DFT results

Compound & Symmetry & Method & Remark & Result \\
\hline
tetragonal SrCu$_4$P$_3$ & P4/mmm & DFT-r2SCAN & - & distance to the convex hull 9 meV atom⁻¹; atomisation energy per atom 3.90 eV atom⁻¹; DOS at E$_F$ 0.28 per eV per atom; γ$_{bare}$ 5.28 mJ/(mol K²); ρ 5.88 g/cc \\
melt-quenched amorphous Ca$_{0.5}$Si$_{0.5}$O$_{1.5}$ & - & r2SCAN+rVV10 & a learned potential made the glass & vibrational entropy at 300 K 2.09 k_B per atom; zero-point energy (ZPE) 84.6 meV atom⁻¹ \\
HgVCl3 & P-1 & r2SCAN+U+rVV10 & - & distance to the convex hull 89 meV atom⁻¹; DOS at E$_F$ 0.40 per eV per atom; γ$_{bare}$ 4.70 mJ/(mol K²); ρ 4.54 g/cc; formation energy with SOC -1.147 eV atom⁻¹ \\
trigonal V$_2$CuCS$_2$ & P3m1 & PBEsol+DMFT & - & electronic heat capacity coefficient 8.238 mJ/(mol K²) \\